Computed values

a-Si$_{0.4}$N$_{0.4}$O$_{0.2}$, Ru replacing Si by hybrid DFT (HSE06) (remark: this method failed its lab check in oxides; a learned potential made the glass) -> standard deviation over sites of the transition level above valence band (+1/0) 0.47 eV, standard deviation over sites of the transition level above valence band (0/-1) 0.45 eV, standard deviation over sites of the transition level above valence band (-1/-2) 0.48 eV
a-O$_{0.6667}$Ge$_{0.3333}$, Ga replacing Ge by hybrid DFT (HSE06) (remark: this method failed its lab check; a learned potential made the glass) -> standard deviation over sites of the transition level above valence band (0/-1) 0.22 eV